{"formula": "Mn₂HfSi₂", "sg": "I4/mmm", "xc": "r2SCAN", "Hf magnetic moment [μ_B]": -0.11, "Mn magnetic moment [μ_B]": 2.26, "Si magnetic moment [μ_B]": -0.06}
{"formula": "Nb3Al2C", "sg": "P4132", "case": "Tl substituting for Al, 1 in 8", "xc": "r2SCAN", "substitutional energy [eV]": 1.7}
{"formula": "CaC2-type barium peroxide", "case": "Cs replacing Ba", "xc": "the study of a defect (r2SCAN, against HSE06's band edges, with one trapped carrier's self-interaction removed)", "mid-gap defect formation energy in the most favourable chemical-potential limit [eV]": -0.04}
{"formula": "CaCl₃F₁₂", "sg": "R3c", "xc": "r2SCAN", "worst-axis ρ0λ [×10⁻¹⁶ Ω m²]": 231, "spin polarisation of the current [%]": -100}
{"formula": "Ti5Ir", "sg": "P4/mmm", "xc": "LDA (VWN)", "DOS near EF (about ±0.2 eV) [states/eV per atom]": 1.293}
{"formula": "In5AsSb4", "sg": "I-4", "xc": "PBEsol", "lowest optical-branch frequency at the BZ center (negative for an imaginary mode) [1/cm]": 47.02}
{"formula": "TiTc(110) (Pm-3m) deposited on Si(110) (Fd-3m)", "xc": "r2SCAN+rVV10", "remark": "this method failed a lab check: work of separation", "work of separation [J m⁻²]": 4.35}
{"formula": "NaCuZrS3", "sg": "Cmcm", "case": "Nb on Zr's site", "xc": "r2SCAN with HSE06 band edges", "PL band width W(300 K) for hole capture by the 0 state [eV]": 0.34}
{"formula": "Mn₃Ta₃C", "sg": "I4₁md", "xc": "r2SCAN", "heat of formation [eV/atom]": -0.3}
{"formula": "Rh₆MoV", "sg": "P-6m2", "xc": "r2SCAN", "real part of the relative permittivity at 633 nm": 7.2, "imaginary part of the dielectric constant at a wavelength of 633 nm": 64}
{"formula": "Sn₃GaBa₂(100) slab", "sg": "Cm", "case": "terminated by a half layer of Ba over Sn", "xc": "r2SCAN", "work function φ [eV]": 2.2}
{"formula": "RhNiMg₄", "sg": "Cmmm", "case": "-3% biaxial strain in (010), no Poisson relaxation", "xc": "r2SCAN", "DOS near EF (about ±0.2 eV) [states/eV per atom]": 0.326, "total energy per atom referenced to zero strain [meV atom⁻¹]": 15.62, "mean in-plane stress (negative in compression) [GPa]": -5.415}